Computed values

compound  space group  case  method  result
LiBa(CO3)F  P-6  -  r²SCAN, of the electrons alone, at long wavelengths  refraction index 1.614; n_max − n_min 0.095
rock-salt BaTe  Fm-3m  -  HSEsol  calculated VBM–CBM gap 2.19 eV
Ba3CdF8  Pm-3m  -  LDA  ε∞ (isotropic average) 2.580; polarization-averaged long-wavelength refractive index 1.606; ne − no 0.000
WMoC  I41md  -  r²SCAN  lowest Γ-point phonon frequency excluding acoustic modes (imaginary reported as negative) 120.8 cm^-1
YLi2B2C  I4/mmm  -  r²SCAN  density of electronic states g(E) within roughly 0.2 eV on either side of the Fermi level 0.301 states/eV per atom; isotropically averaged Drude plasma energy 3.956 eV; free-carrier plasma energy in the ab plane 4.435 eV; bare c-axis plasma frequency ωp,c 2.757 eV; product of resistivity and electron mean free path, averaged over directions 16.88 10⁻¹⁶ Ω m²; ab-plane ρ × λ 13.61 10⁻¹⁶ Ω m²
HfTi3N4Cl4  Cmm2  2D form, 2-layer stack  PET-OMAD-S+D3(BJ) (machine-learned potential)  energy of cleavage 0.40 J m-2
ZrNbO4  P-4m2  -  SCAN  density of electronic states g(E) within roughly 0.2 eV on either side of the Fermi level 0.650 states/eV per atom
La2HfN3F  P4/nmm  -  GGA-PBE  density ρ 7.50 g cm⁻³; energy relative to competing phases -74 meV/atom; cohesive energy per atom 6.55 eV/atom